Calculated properties

formula; space group; system; theory; remark; result
NbAg2Au8; C2/m; -; DFT (r2SCAN); -; "volume-specific absorption cross-section σ_abs/V of a small sphere in H₂O (400–700 nm) 12 μm²/μm³; volume-specific absorption cross-section σ_abs/V of a small sphere in H₂O (700–1350 nm) 3.1 μm²/μm³"
PtO2N2; R-3m, No. 166; interstitial H, Δμ from equilibrium with the host's decomposition products; r2SCAN+rVV10 with HSE06 band edges; -; energy of defect formation with the Fermi level at the gap centre 0.98 eV
Cu2BeSnSe4; I-4; -; r2SCAN + spin-orbit coupling; The undoped crystal's own electrons and holes change the coefficient by 10 μV/K or more up to 10¹⁸ per cm³ at 600 K and up to 10¹⁹ at 900 K, and the second set's often at heavier doping and lower temperature too. Those values, of which some even have their sign reversed, hang on the gap, and on giving electrons and holes the same relaxation time. r2SCAN usually makes a gap too narrow. HSE06 gives these bands a gap of 1.12 eV; "Seebeck coefficient at zero doping and 300 K with 1/τ(E) ∝ DOS(E) -720 uV/K; Seebeck coefficient at zero doping and 600 K with 1/τ(E) ∝ DOS(E) -345 uV/K; Seebeck coefficient at zero doping and 900 K with 1/τ(E) ∝ DOS(E) -228 uV/K"
CuAu-I InAlAs2; -; -; r2SCAN + spin-orbit coupling; -; "Seebeck coefficient at zero doping and 600 K with 1/τ(E) ∝ DOS(E) -974 uV/K; Seebeck coefficient at zero doping and 900 K with 1/τ(E) ∝ DOS(E) -652 uV/K"
orthorhombic BaTiO3(100)/tetragonal Pb2ZrTiO6(110) [perovskite (100)] interface; -; -; r2SCAN+rVV10; -; "work per unit area to separate the interface into two free surfaces 2.59 J/m2; shortest film–substrate distance 1.99 Å; dipole potential step across the interface -2.47 eV"
CuFe3(PO4)4; Pm, No. 6; -; r2SCAN+U; -; "n(Cu 3d) per atom summed over filled states 9.0; DOS-weighted average of E − E_VBM over occupied Cu 3d states -4.22 eV; n(Fe 3d) per atom summed over filled states 5.6; DOS-weighted average of E − E_VBM over occupied Fe 3d states -5.69 eV; n(P 3p) per atom summed over filled states 1.0; DOS-weighted average of E − E_VBM over occupied P 3p states -5.04 eV"
CuNi2(PO4)2; P2_1/c, No. 14; T = 600 K; r2SCAN+U; -; "phonon frequency below which 50% of the heat is carried 70 cm-1; phonon frequency below which 90% of the heat is carried 173 cm-1"
CaAl2SiO6; Cc, No. 9; neutral Al-site vacancy, lattice site 4a (0.01 0.41 0.52), μ_Al at the Al-rich limit; DFT (r2SCAN); -; "formation energy before relaxation 14.79 eV; ΔM_tot 3 μ_B"
Ga2Al4O9; P-3c1, No. 165; -; hybrid DFT (HSE06); -; formation energy from the elements -2.74 eV/atom
Y2SSe2; C2/m, No. 12; in the unit cell of Sc2SSe2; DFT (r2SCAN); -; "avg. NN distance rNN 2.668 Å; ⟨d⟩ from the Y site to its 6 NNs 2.713 Å"
Zr2Mn3Ge; P63/mmc; double counting: fixed, kelvin: 600; r2SCAN+DMFT at 600 K with a fixed double counting; -; percentage of magnetic-ion-derived states at the poorer edge of the DMFT gap Eg, reported as 0 if Eg is zero or set by a wide band 0.00 %
AuF (gold(I) fluoride); P2_1/m, No. 11; n-type carriers; HSE06 + spin-orbit coupling; -; "maximum S²σ/τ at 300 K 17 ×10¹⁰ W/(m K² s); maximum S²σ/τ at 600 K 48 ×10¹⁰ W/(m K² s); maximum S²σ/τ at 900 K 74 ×10¹⁰ W/(m K² s)"
Ti2Pd3Au3; R32, No. 155; -; DFT (r2SCAN); -; volume 16.2 Å³ per atom
D022 niobium trialuminide; -; hole transport; HSE06 + spin-orbit coupling; -; "Seebeck coefficient α for a doping density of 1e+18/cm³ at 900 K 15 uV/K; Seebeck coefficient α for a doping density of 1e+19/cm³ at 900 K 16 uV/K; Seebeck coefficient α for a doping density of 1e+20/cm³ at 900 K 20 uV/K; Seebeck coefficient α for a doping density of 1e+21/cm³ at 900 K 51 uV/K"
Sc2Br3; C2/m; -; r2SCAN+rVV10; -; "E_above_hull 0.0 meV per atom; cohesive energy 4.20 eV/atom; mass per unit volume 3.94 g/cm^3"
MnO(SO4); C2/c, No. 15; -; r2SCAN+U; -; second-order elastic constant C46 0.4 GPa